First-principles data

Q: What does r2SCAN+U give for rhombohedral Mn6NiMg7O14 [#148]?
A: The cell volume V (hexagonal axes) is 840.8 Å³ and the number of formula units Z is 3.

Task: estimate the PBE result for tetragonal PaPb2O4Cl [#123].
Answer: cell volume V (8 atoms) 141.5 Å³

Task: estimate the LDA result for rutile nickel fluoride [#136].
Answer: volume of the conventional unit cell (6 atoms) 61.78 Å³

Task: estimate the WC result for monoclinic BaTeF6 [#5].
Answer: unit-cell volume 255.6 Å³, number of formula units Z 2 and volume per atom 15.97 Å³

Q: What does GFN1-xTB (tight binding) give for TaW2MoS8 [P-6m2]?
A: The conventional cell volume is 205.7 Å³, the number of atoms in the cell is 12 and the volume per atom is 17.14 Å³.

Task: estimate the r²SCAN result for orthorhombic lithium peroxide [#64].
Answer: volume of the unit cell (Z = 4) 136.6 Å³

Task: estimate the r²SCAN result for LaMgAl3 [I-4m2].
Answer: conventional cell volume 224.4 Å³ and number of formula units Z 2

Task: estimate the PBEsol result for orthorhombic Ti2Zr4BSb2 [#38].
Answer: unit cell volume 337.7 Å³, number of formula units Z 2 and volume per atom 18.76 Å³